Calculated properties

compound; symmetry; system; theory; net moment [μB per atom]
LiFe2I6; C2/c; -; r2SCAN+U+rVV10; 0.00
RuMn4W; F-43m, no. 216; -; r2SCAN; 0.00
Ti2HfN2; C2/m, no. 12; -; r2SCAN; 0.00
Ni2Zr3Hf; P4mm, no. 99; -; r2SCAN; 0.00
GaAuO2; P6_3/mmc, no. 194; -; r2SCAN+rVV10; 0.00
NpPa3Cs4S12; Im-3m, no. 229; -; r2SCAN+rVV10; 0.00
PdNi3Co4; C2/m, no. 12; -; r2SCAN; 1.26
Hf2CrN3; Immm; +0.75% biaxial strain in the (001) plane; r2SCAN+rVV10; 0.43